DFT results

We ran MACE-MPA-0 (machine-learned potential) on ordered TiPtPdIn0.5Al0.5 (P-4m2) (remark: doubtful: it relaxed to a cell whose proportions differ from the given one's by over 8%) and found that its volume per atom is 16.0 Å^3/atom.

We ran r²SCAN on CrCu3Te2S2 (Cmm2) and found that its volume per atom is 22.5 Å^3/atom.

We ran PET-OMAD-S (machine-learned potential) on VYB4 (P6/mmm) and found that its B0 is 204 GPa.

We ran r²SCAN on the (001) surface of Ca4(CN2)N2 (Pnma) (ending in Ca over N, from the bulk band edges) and found that its surface ionization potential (IP) is 2.03 eV.

When kieserite-type CoSO4·H2O is calculated with HSE, the magnitude of the largest Co magnetic moment within atomic spheres is 2.65 μ_B.

When the point defect N(In) in luzonite-type In0.25Ga0.75N (equilibrated with the crystal's decomposition phases) is calculated with r2SCAN with HSE06 band edges (remark: further charges may be stable), the defect formation energy with EF halfway between the VBM and CBM is 6.40 eV.

When the (112) surface of Ba3PbMgUO9 (P4/nmm) is calculated with r²SCAN (remark: may be polar), the surface energy γ is 1.04 J/m^2.

When PtMnCoO6 (P-31c) is calculated with r2SCAN+U, the unscreened plasma frequency is 1.33 eV, the square root of the mean-square Fermi velocity is 1.31 ×10⁵ m/s, the interconnect figure of merit ρλ is 39.7 ×10⁻¹⁶ Ω m², the ħω_p,min is 1.08 eV, the ωp,max is 1.72 eV and the ρλ product along the best axis is 25.0 ×10⁻¹⁶ Ω m².

When amorphous Ni-Si-W alloy (22 at.% Si and 22 at.% W, balance Ni) is calculated with r²SCAN (remark: a learned potential made the glass), the ρ is 10.990 g/cm³, the mean coordination number is 12.18, the mean bond length is 2.564 angstrom and the formation energy is -0.158 eV atom⁻¹.

When Sn2Co3Zr2 (R3m) is calculated with r²SCAN, the modulus of elasticity in shear is 75.0 GPa, the elastic modulus (E) is 189 GPa, the lateral contraction ratio ν is 0.26, the mass density is 8.37 g/cm³, the bulk modulus B is 134 GPa and the universal anisotropy index A^U is 0.03.

We ran r2SCAN shifted to the HSE06 gap on Ba4OF6 (P42/nmc) and found that its long-wavelength index of refraction is 1.56, its high-frequency dielectric constant is 2.43, its 589 nm refractive index is 1.57, its double refraction at long wavelengths is 0.005, its optical anisotropy Δn (589 nm) is 0.005 and its Abbe value is 57.

We ran r2SCAN+U+rVV10 on Fe2TlBr6Cl2 (P-3) and found that its magnetisation μ0M is 0.28 T.